Simulation summary

When Ba$_{2}$SrGaO (space group #123) is calculated with HSE06, the unit cell volume (Z = 1) is 153.0 Å³ and the volume per atom is 30.60 Å³.

We ran r²SCAN on Ba2ZrSnO6 (space group Fm-3m) and found that its unit cell volume is 579.5 Å³, its number of formula units Z is 4 and its volume per atom is 14.49 Å³.

We ran GGA-PBEsol on NaTlRuF6 (space group F-43m) and found that its unit cell volume is 561.0 Å³ and its number of formula units Z is 4.

When Nb$_{4}$C$_{3}$Ge (space group #194) is calculated with PET-OMat-S (machine-learned potential), the cell volume (Z = 2) is 207.8 Å³.

We ran GGA-PBE on Na$_{4}$MoWO$_{8}$ (space group #216) and found that its volume of the conventional unit cell is 785.5 Å³ and its number of formula units Z is 4.

We ran GGA-PBEsol on Sc$_{2}$Ru (space group #123) and found that its unit cell volume (6 atoms) is 112.6 Å³ and its volume per atom is 18.77 Å³.

When Ga$_{2}$AlAs$_{2}$Bi (space group #119) is calculated with PBEsol+D3(BJ), the cell volume V (12 atoms) is 298.1 Å³.

When CuV$_{4}$S$_{8}$ (space group #216) is calculated with r²SCAN, the cell volume (Z = 4) is 906.4 Å³.